First-principles data

Compound & Symmetry & Method & Result \\
\hline
ThMn2Fe2P12 & C2/m & r2SCAN & unit cell volume 485.2 Å³; number of formula units Z 2; volume per atom 14.27 Å³ \\
alpha-PbO2-type TiO$_{2}$ & - & r²SCANh & volume of the conventional unit cell 121.4 Å³; number of formula units Z 4 \\